DFT results

crystal	symmetry	system	theory	remark	result
ordered IrIn₀.₅Al₀.₅	P4/mmm, #123	-	r2SCAN meta-GGA	-	E_f -0.58 eV per atom
RbLiIrCl₆	P312, #149	-	r2SCAN meta-GGA	-	volume 28.3 Å³/atom
Zr₂SbS	R3m, #160	-	MACE-MPA-0 (machine-learned potential)	-	C44 95.55 GPa; ν (Hill average) 0.280; polycrystalline longitudinal sound velocity 5.510 km s⁻¹; isotropic aggregate VS 3.048 km s⁻¹; Debye temperature from elastic wave velocities 368.6 K
NaCaBiF₆	P3, #143	-	r2SCAN meta-GGA	-	calculated Eg (direct) 6.01 eV; calculated SOC-corrected band gap 4.45 eV
Zr₂TiPt₄Sb₄	I-42m, #121	-	r2SCAN meta-GGA	-	compression modulus 127 GPa
Zr₂Pt₉Cu	P4/mmm, #123	-	r2SCAN meta-GGA	-	minimum Pt–Cu interatomic distance 2.75 Å; nearest-neighbour spacing d(Pt–Pt) 2.75 Å; minimum Zr–Pt interatomic distance 2.78 Å
CaLa₂Pt₄Ge₃	P-4m2, #115	-	r2SCAN meta-GGA	-	DOS at the Fermi level 0.54 per eV per atom
wolframite-type InVO4	P2/c	-	HSE06+BSE	-	exciton binding energy (lowest direct state) 0.405 eV; first bright exciton energy EX 2.634 eV; n_BSE(589 nm) 2.648
Mg₃Ru₂	P4₁32, #213	-	r2SCAN meta-GGA	-	phonon energy at 50% accumulation of the 77 K electrical resistivity 18 meV
La₃Ag₃Ga₂	Cmcm, #63	-	r2SCAN meta-GGA	-	L* 79; a* (CIELAB colour) -2; CIE 1976 b* coordinate 5; CIELAB chroma C* 5
TaFeGe	Pnma	-	r2SCAN meta-GGA	-	root-mean-square displacement of tantalum atoms along a at 298 K 0.061 Å; b-axis RMS displacement of Ta at 298 K 0.065 Å; u_rms of Ta along c at 298 K 0.065 Å; root-mean-square displacement of iron atoms along a at 298 K 0.070 Å; b-axis RMS displacement of Fe at 298 K 0.081 Å; u_rms of Fe along c at 298 K 0.065 Å
K2NaTlO3	P21/c	(001) surface, ending in O over 2 K	r2SCAN meta-GGA	-	specific surface energy 0.51 J/m^2
Ag₂HgBr₄	I-4, #82	-	DFT-LDA	-	harmonic average of the effective mass of holes over crystal directions 0.476 m₀
a-CoNbSi (atomic ratio Co:Nb:Si = 75:10:15)	-	-	r2SCAN meta-GGA	a learned potential made the glass; some cells are partly ordered	isochoric specific heat capacity from harmonic phonons at 500 K 0.417 J/(g K); isochoric specific heat capacity from harmonic phonons at 600 K 0.422 J/(g K)
K₃In₄Br₈	C2/m, #12	-	r2SCAN+rVV10	-	average partial charge on potassium by Bader partitioning 0.84 e; average partial charge on indium by Bader partitioning 0.82 e; average partial charge on bromine by Bader partitioning -0.73 e
SrLaAsS	R3m, #160	-	r2SCAN meta-GGA	-	NLO coefficient d_powder 17.2 pm/V; maximum second-order NLO coefficient d for co-polarized fundamental and SH waves 23.9 pm/V; Miller's delta 0.059 pm/V